Computed values

* Ru4ThAs12 in Im-3, No. 204: r2SCAN EFG asymmetry parameter η at the As site 0.31, absolute value of the nuclear quadrupole coupling constant of arsenic 117 MHz, highest zero-field quadrupole resonance frequency of the As nuclei 59.5 MHz